Computed values

Task: estimate the r²SCAN result for Bi2IrO6 (space group R-3).
Answer: computed E$_{gap}$ 0.00 eV